Simulation summary

formula, space group, theory, magnitude of the O quadrupole coupling constant [MHz], highest O NQR frequency [MHz]
Pt2ScO6, P-31m, DFT-r2SCAN, 7.52, 2.20